Simulation summary

| Crystal | Space group | Functional | Magnetisation with non-collinear order allowed [T] | net moment per magnetic atom from an unconstrained noncollinear calculation [Bohr magnetons] |
|---|---|---|---|---|
| CdZn2MnS4 | P3m1 | r²SCAN | 0.00 | 0.00 |